First-principles data

We ran DFT-r2SCAN on Ba₄SrIn₅Sn (#187) and found that its width of hyperbolic range is 0.00 eV and its mean interband ε2 from 800 to 2500 nm is 25. We ran DFT-r2SCAN on CaPdAuGe (P4/nmm) and found that its width of hyperbolic range is 0.00 eV and its mean interband ε2 from 800 to 2500 nm is 26.